Computed values

RhFe₃La₂Ge₄ [P-4m2] | r2SCAN | unit cell volume (Z = 1) 184.9 Å³
TbNaSe₂ [R-3m] | PBEsol | cell volume V (hexagonal axes) 301.3 Å³ | number of atoms in the cell 12 | volume per atom 25.11 Å³